First-principles data

Task: estimate the PBEsol result for V3IrB4 (#119).
Answer: electrical resistivity of a square nanowire 8 nm wide at room temperature 48.7 μΩ·cm

Task: estimate the LDA result for cadmium oxide (#225).
Answer: bulk modulus B_0 163 GPa
Experiment gives it a bulk modulus of 148 GPa (monteponite, 298 K, isothermal, K' fixed at 4).